Simulation summary

Within r2SCAN+U, TiTaV2O6 (#1) is found to have a shear modulus of 75.3 GPa, a Young's modulus of 199 GPa, a Poisson ratio of 0.32, a density of 6.42 g/cm³, a hydrostatic bulk modulus of 183 GPa and a universal anisotropy index of 0.40.
Ca3Mg3La4 (#10) was studied in HISS (remark: doubtful: the cells may differ in a second way, such as a distortion that only some of them made, so their differences needn't come from the stated change), where its volume equals 36.0 Å³ per atom.
Within r2SCAN, Cu2Al2TeS3 (#5) is found to have a volume of 20.3 Å³ per atom.
Within r2SCAN+rVV10, NiSiSe3 (C2/m) (at 300 K) is found to have a median speed (heat carriers along the worst direction) of 1.0 km/s and a median lifetime (heat carriers along the worst direction) of 27 ps.
Ca3Pd2Zn3 (#63) was studied in r2SCAN, where its absorption of a small sphere in water (400 to 700 nm) equals 30 μm²/μm³ and its absorption of a small sphere in water (700 to 1350 nm) equals 5.0 μm²/μm³.
YCd2SbO6 (R3) was studied in r2SCAN, where its lowest optical phonon at the zone centre (negative if imaginary) equals 89.42 cm⁻¹.
Within r2SCAN, YSc2Pd2 (#127) is found to have a permittivity at 633 nm (ε1) of -3.8 and a permittivity at 633 nm (ε2) of 13.
Zr6Zn6N (Fd-3m) was studied in r2SCAN (remark: metallic, and in good metals electrons carry most of the heat), where its bulk over shear modulus equals 1.87, its longitudinal sound speed equals 5.35 km/s, its transverse sound speed equals 2.99 km/s, its mean sound speed equals 3.33 km/s, its Debye temperature equals 388 K and its minimum lattice thermal conductivity equals 0.96 W/(m K).